Computed values

Task: estimate the r2SCAN+rVV10 with HSE06 band edges result for R-3 NaBiO3(0001) on I41/amd ScPO4(110).
Answer: E_v(film) - E_v(substrate) 1.49 eV and E_c(film) - E_c(substrate) -2.58 eV